Calculated properties

MgHg4Se4Te (I-4m2) by PET-OMat-S (machine-learned potential) => unit cell volume 622.9 Å³, number of atoms in the cell 20
SrCo₂Sn₂ (I4/mmm, no. 139) by HSE06 => unit cell volume 207.5 Å³, number of atoms in the cell 10
CoNiRu6 (Cmmm) by PBEsol => unit-cell volume (16 atoms) 210.2 Å³, volume per atom 13.14 Å³
Y₄PTeSe₂ (P2/m, no. 10) by MACE-MPA-0 (machine-learned potential) => volume of the conventional unit cell 201.6 Å³, number of formula units Z 1
K₆OTe₂ (Fm-3m, no. 225) by N12 => conventional cell volume 1229 Å³, number of atoms in the cell 36, volume per atom 34.14 Å³
HfZrW₄ (F-43m, no. 216) by LDA => unit cell volume 423.0 Å³, number of atoms in the cell 24
TaW₂N₃ (P-62m, no. 189) by PBEsol => cell volume (Z = 1) 61.49 Å³
Cs2Sr2PBi (P4mm) by mBEEF => cell volume (6 atoms) 271.4 Å³, volume per atom 45.23 Å³
lithium chloride (F-43m, no. 216) by rev-vdW-DF2 => volume of the conventional unit cell (8 atoms) 164.1 Å³
LiMn2(PO4)2 (P1) by r2SCAN => volume of the conventional unit cell 138.6 Å³, number of formula units Z 1
Zr₄Au (I4/mmm, no. 139) by BLYP => volume of the unit cell (Z = 2) 227.6 Å³
SrWON₂ (Amm2, no. 38) by rev-vdW-DF2 => cell volume (Z = 2) 131.0 Å³, volume per atom 13.10 Å³